We ran DFT-r2SCAN on Sc3RhAl3Ge2 (P-62m) and found that its bare intraband plasma frequency ħω_p is 2.74 eV, its smallest eigenvalue of the unscreened plasma frequency tensor is 2.67 eV, its lowest-energy plasmon is 16.33 eV, its total solar absorptance of an opaque surface is 51 %, its visible light transmittance of a 10 nm film is 22 % and its hyperbolic bandwidth is 0.00 eV.